Calculated properties

r2SCAN+rVV10 gives MoW2Te4Se2 in P3m1 a V_zz(Mo) of -5.33 ×10²¹ V/m², an EFG asymmetry parameter η at the Mo site of 0.00, an absolute value of eQV_zz/h at the molybdenum nucleus of 2.84 MHz and a maximum molybdenum nuclear quadrupole resonance (NQR) frequency of 0.851 MHz.
r²SCAN gives AgYOS in R-3m an energy above the convex hull of 69 meV per atom, an E_coh of 5.37 eV/atom and a calculated density of 5.85 g/cc.
r2SCAN+U+rVV10 shifted to the HSE06 gap predicts that VO(SeO3)·H2O in P-1 has an E_onset (direct absorption, α = 1/μm) of 3.87 eV, a calculated absorption threshold measured from the band-gap energy of 0.13 eV, an E_onset (direct absorption, α = 10/μm) of 5.48 eV, an α_direct at λ = 589 nm of 0.00 per μm and an ideal solar cell efficiency for a 0.5 μm thick absorber with direct absorption only of 0.2 %.
r2SCAN + spin-orbit coupling predicts that AuHI in Fmmm has a spin splitting of the valence band of 0.00 meV, a spin-splitting parameter α of the valence band of 0.00 eV Å, a CB spin splitting of 0.00 meV and a coefficient α of the linear-in-k spin splitting in the conduction band of 0.00 eV Å.
r²SCAN gives In5Rh6Cr in Cmmm a shear modulus of 70.1 GPa, a modulus of elasticity in tension of 185 GPa, a Poisson's ratio ν of 0.32, a calculated density of 10.7 g/cc, a bulk modulus of 172 GPa and a universal anisotropy of 0.79.
r²SCAN predicts that SnGaCuRhLa in P4/nmm has a ħω_p (intraband, unscreened) of 3.41 eV, a lowest bare plasma energy over all polarisations of 2.60 eV, a position of the lowest plasmon resonance of 13.25 eV, a −ε′/ε″ (633 nm) of 0.09, a solar energy absorption of an opaque layer of 44 % and a light transmittance τ_v of a 10 nm layer of 29 %.
r2SCAN+rVV10 gives ScCuRbBr6 in P1 a cell volume per atom of 31.4 Å³ per atom.
HSE gives interstitial H in Mg5(BO3)3F in Pnma an ε(1-/1+) − E_v of 4.16 eV and an E_c − ε(1-/1+) of 3.11 eV.
r2SCAN+rVV10 gives CsLiZrSe3 in P21/m a V_zz(Cs) of -7.20 ×10²¹ V/m², an EFG asymmetry parameter η at the Cs site of 0.85, an absolute value of eQV_zz/h at the cesium nucleus of 0.597 MHz, a maximum cesium nuclear quadrupole resonance (NQR) frequency of 0.118 MHz, a V_zz(Li) of 0.02 ×10²¹ V/m² and an EFG asymmetry parameter η at the Li site of 0.71.
HSE predicts that Cd3SnS3Se in P4/mmm has a density of states within about 0.2 eV of the Fermi energy of 0.101 states/eV per atom.
r2SCAN+rVV10 predicts that non-crystalline Te0.77S0.17Ge0.06 (remark: a learned potential made the glass; the alloy has partly unmixed; this method failed its lab check; its conductivities tend to be low) has an Allen-Feldman thermal conductivity at 300 K of 0.139 W m-1 K-1 and a thermal diffusivity (300 K) of 0.120 mm²/s.
HSE06 + spin-orbit coupling predicts that Al3AsTe3 in Cm has a 600 K conductivity-to-relaxation-time ratio (undoped) of 0.00017 ×10¹⁸ per Ω m s and a 900 K conductivity-to-relaxation-time ratio (undoped) of 0.012 ×10¹⁸ per Ω m s.
r2SCAN+rVV10 predicts that non-crystalline Sn0.73Al0.27O1.87 (remark: a learned potential made the glass) has a mean Born charge of Al of 3.01 e, a mean Born charge of O of -2.03 e and a mean Born charge of Sn of 4.07 e.
r²SCAN predicts that Zr2Cu in I4/mmm has a ħω_p (intraband, unscreened) of 3.89 eV, a lowest bare plasma energy over all polarisations of 3.49 eV, a position of the lowest plasmon resonance of 15.58 eV, a −ε′/ε″ (633 nm) of 0.00, a solar energy absorption of an opaque layer of 39 % and a light transmittance τ_v of a 10 nm layer of 18 %.
HSE06 + spin-orbit coupling predicts that holes in Zn3Sr2O5 in Immm has a maximum power factor divided by relaxation time at 300 K of 14 ×10¹⁰ W/(m K² s), a maximum power factor divided by relaxation time at 600 K of 26 ×10¹⁰ W/(m K² s) and a maximum power factor divided by relaxation time at 900 K of 38 ×10¹⁰ W/(m K² s).
r2SCAN + spin-orbit coupling gives half-Heusler BiNiSc (remark: The undoped crystal's own electrons and holes change the coefficient by 10 μV/K or more up to 10¹⁸ per cm³ at 300 K, up to 10²⁰ at 600 K and up to 10²⁰ at 900 K, and the second set's often at heavier doping and lower temperature too. Those values, of which some even have their sign reversed, hang on the gap, and on giving electrons and holes the same relaxation time. HSE06 gives these bands a gap of 0.18 eV) a 300 K conductivity-to-relaxation-time ratio (undoped) of 0.080 ×10¹⁸ per Ω m s, a 600 K conductivity-to-relaxation-time ratio (undoped) of 1.6 ×10¹⁸ per Ω m s and a 900 K conductivity-to-relaxation-time ratio (undoped) of 5.2 ×10¹⁸ per Ω m s.